Compound	Symmetry	Method	Remark	Result
ScTaCN	P4/nmm	r²SCAN+rVV10	-	magnetic moment per formula unit 0.00 μB
La₂Ru	Pnma	DFT-r2SCAN	-	net magnetisation 0.00 μB per formula unit
La₂ZnO₄	Pnma	DFT-HSE06	-	net magnetic moment 0.00 μB/formula unit
Tl₅Os₂Br₁₂	P1̄	r²SCAN+rVV10	-	total spin moment per formula unit 0.86 μB
TcCo3Si4	R3	DFT-r2SCAN	-	magnetic moment 2.01 μB/formula unit
MnFePd3Ni3	P-4m2	DFT-PBE	another spin order may be lower	total magnetic moment per formula unit 9.65 μB
Zn₂Zr₃O₈	P6₃mc	DFT-r2SCAN	-	net magnetic moment 0.00 μB per formula unit
Co₃Pt₃Cu	Cm	optB88-vdW	another spin order may be lower	total magnetic moment 6.30 μB per formula unit
TlBaPO₄	P3̄m1	HSEsol	-	magnetic moment 0.00 μB/formula unit
V₂Sn₃Se₁₀	P3̄m1	DFT-r2SCAN	another spin order may be lower	total spin moment 2.13 μB per formula unit
V₈Rh	I4/mmm	DFT-r2SCAN	-	magnetic moment 0.41 μB/formula unit
Ba₄Al₆O₁₃	I4̄3m	DFT-PBEsol	-	magnetic moment 0.00 μB/formula unit
RuV₃O₈	Cmmm	DFT-PBEsol	doubtful; another spin order may be lower	magnetic moment 0.82 μB per formula unit
Hf₂ReRh	Fm3̄m	DFT-PBEsol	-	net magnetisation 0.00 μB per formula unit
Bi₂GeSe₄	R3m	vdW-DF-cx	-	total magnetic moment 0.00 μB per formula unit
La₂MnFeO₆	R3̄	DFT-r2SCAN	-	net magnetisation per formula unit 7.02 Bohr magnetons
La₅W₂O₁₂	C2/m	r²SCAN+U	-	net magnetisation 0.00 μB per formula unit
Rb2NaSbCl6	Fm-3m	r²SCAN+rVV10	-	total magnetic moment 0.00 μB/formula unit
LiInP₂O₇	P2₁	DFT-r2SCAN	-	magnetic moment per formula unit 0.00 μB
Fe₂MnPtNi₄	Pmm2	DFT-PBEsol	another spin order may be lower	total spin moment per formula unit 11.51 μB
NaAg₂Al₃F₁₂	Cmcm	DFT-HSE06	-	total spin moment per formula unit 0.00 μB
S₂O₃F₄	P1̄	r²SCAN+D4	-	net magnetic moment 0.00 μB per formula unit
Ni₄PdAg₃	Fmmm	DFT-PBEsol	another spin order may be lower	magnetic moment 1.86 μB/formula unit
BiMg₂O₄	Pmna	DFT-r2SCAN	-	net moment 0.00 μB/formula unit
MgIn2Se2S2	P2/m	r²SCAN+rVV10	-	total magnetic moment 0.00 μB/formula unit
MnCd₂ZnO₄	P3m1	DFT-PBEsol	another spin order may be lower	net magnetic moment 4.81 μB/formula unit
SOF₂	P2₁2₁2₁	r²SCAN+D4	-	net magnetic moment 0.00 μB per formula unit
Ta₄CoCuAl₄	Amm2	DFT (LDA)	-	net magnetisation per formula unit 0.12 Bohr magnetons
BaFe2O(BO3)2	R32	r²SCAN+U	-	total magnetic moment per formula unit 0.00 μB
ZnFeAlO₄	Imma	PBE+U	-	magnetic moment per formula unit 0.00 μB
VRuTaO₆	P4₂nm	MS0	another spin order may be lower	net magnetic moment 1.00 μB per formula unit
GdTlSe₂	R3̄m	HSEsol	other calculations of this phase find no net moment	total spin moment 7.0 μB/formula unit